{"formula": "YIrCuIn", "sg": "F-43m", "xc": "r²SCAN", "unit cell volume [Å³]": 293.3, "number of atoms in the cell": 16, "volume per atom [Å³]": 18.33}
{"formula": "Mg₃CdMn₂O₆", "sg": "Cm", "xc": "PBEsol", "unit cell volume [Å³]": 309.2, "number of formula units Z": 2}
{"formula": "Sr₃Ga₃NbSi₂O₁₄", "sg": "P321", "xc": "r²SCAN", "unit cell volume (23 atoms) [Å³]": 303.1}
{"formula": "Sc₅O₂N₃", "sg": "C2/m", "xc": "r²SCAN", "unit cell volume [Å³]": 223.8, "number of atoms in the cell": 20}
{"formula": "Be₂ZnCd₅S₈", "sg": "C2", "xc": "r²SCAN", "unit cell volume [Å³]": 684.1, "number of formula units Z": 2}
{"formula": "Hf₄CrN₅", "sg": "I4/m", "xc": "SevenNet-l3i5 (machine-learned potential)", "unit cell volume [Å³]": 228.3, "number of formula units Z": 2}
{"formula": "CdCuO2", "sg": "I-42d", "xc": "PBEsol", "unit cell volume [Å³]": 216.9, "number of formula units Z": 4}
{"formula": "rock-salt SnP", "sg": "Fm-3m", "xc": "r²SCAN", "unit cell volume (Z = 4) [Å³]": 171.4}
{"formula": "TiNiP2", "sg": "Pnma", "xc": "r²SCAN", "unit cell volume (16 atoms) [Å³]": 211.5}
{"formula": "Si₇Ge₃Sn₄", "sg": "R3m", "xc": "GFN1-xTB (tight binding)", "unit cell volume (hexagonal axes) [Å³]": 1065, "number of atoms in the cell": 42, "volume per atom [Å³]": 25.37}
{"formula": "hexagonal GeO₂", "xc": "HSE06", "unit cell volume [Å³]": 126.4, "number of formula units Z": 3, "volume per atom [Å³]": 14.04}
{"formula": "Li₅Al₄Sn", "sg": "P4/mmm", "xc": "r²SCAN", "unit cell volume (Z = 1) [Å³]": 164.1}